Computed values

LDA predicts that RbPdH$_{3}$ in P6$_{3}$/mmc has a lowest optical phonon frequency at Γ (imaginary shown as negative) of 47.83 cm-1. GFN1-xTB (tight binding) gives InGa3AlN5 in R3m (+1.6% biaxial strain in the (0001) plane) a lowest optical phonon frequency at Γ (imaginary shown as negative) of 53.59 cm-1. CHGNet 0.3.0 (machine-learned potential) gives aluminium orthovanadate (AlVO$_{4}$) in F$\bar{4}$3m (+2% biaxial strain in the (001) plane) a lowest optical phonon frequency at Γ (imaginary shown as negative) of -84.43 cm-1. PET-OMat-S (machine-learned potential) gives Li3BN2 in P42/mnm (at 15 GPa) a lowest optical phonon frequency at Γ (imaginary shown as negative) of 85.29 cm-1. BEEF-vdW predicts that SrTeSe$_{2}$ in P4mm has a lowest optical phonon frequency at Γ (imaginary shown as negative) of -45.09 cm-1. r2SCAN predicts that PbSi$_{3}$CGe$_{3}$ in Pmm2 has a lowest optical phonon frequency at Γ (imaginary shown as negative) of 80.76 cm-1. HSE06 gives Nb$_{3}$C$_{2}$ in P4/mbm a lowest optical phonon frequency at Γ (imaginary shown as negative) of 109.6 cm-1. HISS+SOC predicts that CaSnSeO$_{6}$ in P312 has a lowest optical phonon frequency at Γ (imaginary shown as negative) of 144.3 cm-1. rev-vdW-DF2 gives SiC in Cmmm (-0.8% biaxial strain in the (001) plane) a lowest optical phonon frequency at Γ (imaginary shown as negative) of 239.5 cm-1. HSE06+D3 predicts that InSiTe$_{3}$ in P$\bar{3}$1m (+0.8% biaxial strain in the (0001) plane) has a lowest optical phonon frequency at Γ (imaginary shown as negative) of 32.21 cm-1. HSE06 gives LaTiBiO$_{6}$ in P312 a lowest optical phonon frequency at Γ (imaginary shown as negative) of 81.51 cm-1. SevenNet-l3i5 (machine-learned potential) gives Sc$_{3}$Ta$_{2}$NbC$_{6}$ in C2/m a lowest optical phonon frequency at Γ (imaginary shown as negative) of 103.6 cm-1. LDA predicts that Rb2AlH5 in P4/mmm (on the lattice of Cs2AlH5) has a lowest optical phonon frequency at Γ (imaginary shown as negative) of 58.39 cm-1. r2SCAN gives magnesium carbodiimide (MgCN$_{2}$) in R$\bar{3}$m a lowest optical phonon frequency at Γ (imaginary shown as negative) of 260.7 cm-1, a relative permittivity ε$_{r}$ (electronic contribution, averaged over directions) of 3.208, a mean long-wavelength refractive index of 1.791 and a birefringence (n$_{e}$ − n$_{o}$) of 0.505. HSE06 predicts that SrAgSn3 in I4mm has a lowest optical phonon frequency at Γ (imaginary shown as negative) of 45.32 cm-1. r2SCAN gives Ta3Co2In3 in P-62m a lowest optical phonon frequency at Γ (imaginary shown as negative) of 79.84 cm-1.